Computed values

MgSnGe2O6 [#15], (001) surface plane, film 10.7 angstroms in thickness | PBEsol | E_vac − E_VBM 5.95 eV
Mg2GeO4 [Fd-3m], (111) surface, ending in half a plane of Mg over 4 O, from the bulk band edges | r2SCAN | E_vac − E_VBM 4.92 eV
LiLaGe2 [#62], (001) surface plane, film 5.4 angstroms in thickness | r2SCAN+SOC | E_vac − E_VBM 3.26 eV
monoclinic Sr2ScSbO6, (001) surface plane, outermost layer Sr2O2, subsurface 2 O, from the bulk band edges | r2SCAN | E_vac − E_VBM 4.41 eV